BeCN₂ (Pbcm)
functional: r²SCAN
ΔH_f: -0.59 eV/atom

K2ZnCl4 (Pna21)
functional: r2SCAN+rVV10
ΔH_f: -1.96 eV/atom

Sr3Sc4O9 (R3)
functional: r²SCAN
ΔH_f: -3.57 eV/atom

ordered SnAs₀.₅P₀.₅ (R3m)
functional: r2SCAN+rVV10
ΔH_f: 0.02 eV/atom